Calculated properties

Within r2SCAN meta-GGA, BeLiKH4 (space group #11) is found to have a mean K Bader volume of 20.3 Å³, a mean Li Bader volume of 3.8 Å³, a mean Be Bader volume of 2.1 Å³ and a mean H Bader volume of 13.0 Å³.

Within r2SCAN meta-GGA, Au8VMg2 (space group #12) is found to have a mean Mg Bader volume of 5.5 Å³, a mean V Bader volume of 10.9 Å³ and a mean Au Bader volume of 20.9 Å³.

Within r2SCAN+rVV10, Cu2BiTe3 (space group #9) is found to have a mean Bi Bader volume of 32.0 Å³, a mean Cu Bader volume of 16.6 Å³ and a mean Te Bader volume of 36.1 Å³.

Al3Ru2MnTi3 (space group #189) was studied in r2SCAN meta-GGA, where its mean Ti Bader volume equals 10.4 Å³, its mean Mn Bader volume equals 19.6 Å³, its mean Ru Bader volume equals 25.2 Å³ and its mean Al Bader volume equals 9.9 Å³.

VLi2Rb3F8 (space group #164) was studied in r2SCAN+U, where its mean Rb Bader volume equals 25.6 Å³, its mean Li Bader volume equals 2.9 Å³, its mean V Bader volume equals 7.6 Å³ and its mean F Bader volume equals 16.3 Å³.

Within r2SCAN meta-GGA, K4ReO4 (space group C2/m) is found to have a mean K Bader volume of 20.5 Å³, a mean Re Bader volume of 20.4 Å³ and a mean O Bader volume of 17.5 Å³.

In2Ga4O9 (space group P-3c1) was studied in r2SCAN meta-GGA, where its mean In Bader volume equals 11.4 Å³, its mean Ga Bader volume equals 7.3 Å³ and its mean O Bader volume equals 11.9 Å³.

In4Zn3AgBa2 (space group #115) was studied in r2SCAN meta-GGA, where its mean Ba Bader volume equals 28.2 Å³, its mean Ag Bader volume equals 25.0 Å³, its mean Zn Bader volume equals 22.1 Å³ and its mean In Bader volume equals 27.8 Å³.